First-principles data

Al4As3GaN2 (space group No. 119) / PET-OMat-S (machine-learned potential) (remark: without LO-TO splitting) / highest optical phonon frequency at Γ 525 cm⁻¹
IrTaZn (space group No. 44), constrained to the TaIrAu lattice / r2SCAN (remark: without LO-TO splitting) / highest optical phonon frequency at Γ 193 cm⁻¹
AsCd2I (space group No. 122), at 1 GPa / optB88-vdW (remark: without LO-TO splitting) / highest optical phonon frequency at Γ 256 cm⁻¹
O8P2SnSrZn (space group No. 2) / r2SCAN (remark: without LO-TO splitting) / highest optical phonon frequency at Γ 1145 cm⁻¹
half-Heusler GaLiSi / r2SCAN (remark: without LO-TO splitting) / highest optical phonon frequency at Γ 330 cm⁻¹
Ca4Zn (space group I4/m), on the lattice of Sr4Zn / r2SCAN (remark: without LO-TO splitting) / highest optical phonon frequency at Γ 120 cm⁻¹
HfMgN2 (space group No. 141) / PET-OMAD-S (machine-learned potential) (remark: without LO-TO splitting) / highest optical phonon frequency at Γ 557 cm⁻¹
KMgAsO4 (space group I-4) / PBEsol (remark: without LO-TO splitting) / highest optical phonon frequency at Γ 860 cm⁻¹